First-principles data

Compound	Space group	Method	Remark	Result
CuVOTe	P4/nmm	DFT-PBEsol	another spin order may be lower	total spin moment 2.09 μB per formula unit
SrRu2B2	I4/mmm	DFT-r2SCAN	-	total moment μ_tot 0.00 μB per formula unit
InGaS2	P2/m	DFT-r2SCAN	-	total magnetic moment 0.00 μB per formula unit
SrB2Se4	Cccm	DFT-PBE	-	magnetic moment 0.00 μB/formula unit
TiNb2O7	Cm	DFT-HSE06	-	total magnetic moment 0.00 μB/formula unit
Ba6Ni5O15	R32	DFT-r2SCAN	the magnetic order is undecided	total spin moment 2.00 μB per formula unit
double perovskite Ca2AlTaO6	-	DFT-r2SCAN	-	magnetic moment per formula unit 0.00 μB
Mg2Co3Pt3C2	P-4m2	DFT-PBEsol	another spin order may be lower	net moment m per formula unit 3.04 Bohr magnetons
LaZn2Tl2	I4/mmm	DFT-r2SCAN	-	magnetic moment per formula unit 0.00 μB
Ti4Ta5C8F2	P3m1	r2SCAN+rVV10	-	net magnetic moment 0.00 μB per formula unit
TiV2S3Se3	P3m1	HSE06+D3(BJ)	another spin order may be lower	total magnetic moment 2.04 μB per formula unit
La2Cu3O6	Cmm2	r2SCAN+U+rVV10	-	magnetic moment 0.00 μB per formula unit
LaRe2Si2	Imma	DFT-r2SCAN	-	magnetic moment 0.00 μB/formula unit
Fe2Be3B	R-3m	DFT-r2SCAN	-	net magnetic moment 4.54 μB/formula unit
Ba2NpCl8	C2/m	r2SCAN+rVV10	-	total spin moment per formula unit 3.00 μB
Ru3Rh3Ge8	C2	DFT (LDA)	-	total spin moment per formula unit 0.00 μB
MnPd8As2	Cm	DFT-r2SCAN	-	total magnetic moment 0.00 μB per formula unit
Pt2ZrAl	P6_3/mmc	DFT-r2SCAN	-	magnetic moment 0.00 μB/formula unit
Ta2Fe3Ge	P6_3/mmc	DFT-r2SCAN	-	magnetic moment per formula unit 0.00 μB
NiIn2SnO6	R3	r2SCAN+rVV10	other calculations of this phase find no net moment	magnetic moment 2.0 μB/formula unit
Y2TcRuSi2	Pmn2_1	DFT-r2SCAN	the magnetic order is undecided	total spin moment 0.00 μB/formula unit
TiSb2O6	P3	r2SCAN+rVV10	-	magnetic moment per formula unit 0.00 μB
Co3Ag	Pm-3m	r2SCAN+rVV10	another spin order may be lower	magnetic moment 5.66 μB per formula unit
Ta3V3MoSe14	R3	r2SCAN+D4	the magnetic order is undecided	net moment per formula unit 5.85 μB